Simulation summary

I4/mcm TiSb2(110) on P63mc AlN(11-20) was studied in r2SCAN+rVV10 (remark: this method failed a lab check: work of separation), where its work of interfacial separation equals 1.20 J/m2.
A 2D slab of PtHfS₃Se [Pm] (2 monolayers) was studied in HSE06+D3, where its cleaving energy equals 0.29 J/m2.